Calculated properties

We ran r2SCAN meta-GGA on a random mixed crystal of Ca₂Ge₀.₈₇₅Si₀.₁₂₅O₄ [Pnma] and found that its avg. NN spacing (Ge–O) is 1.77 angstrom and its avg. NN spacing (Si–O) is 1.65 angstrom.
We ran r2SCAN+rVV10 on a random mixed crystal of HfSe₁.₇₇₈S₀.₂₂₂ [P3̄m1] and found that its avg. NN spacing (Hf–S) is 2.54 angstrom and its avg. NN spacing (Hf–Se) is 2.67 angstrom.
We ran r2SCAN meta-GGA on a random mixed crystal of ZnO₀.₀₃₆Se₀.₉₆₄ [F4̄3m] and found that its avg. NN spacing (Zn–Se) is 2.45 angstrom and its avg. NN spacing (Zn–O) is 2.06 angstrom.
When a random mixed crystal of Co₀.₁₂₅Al₁.₈₇₅O₃ [R3̄c] is calculated with r2SCAN meta-GGA, the avg. NN spacing (Al–O) is 1.91 angstrom and the avg. NN spacing (Co–O) is 1.92 angstrom.
We ran r2SCAN+U on a random mixed crystal of Sr₂V₀.₇₅Cr₀.₂₅O₄ [I4/mmm] and found that its avg. NN spacing (V–O) is 1.92 angstrom and its avg. NN spacing (Cr–O) is 1.98 angstrom.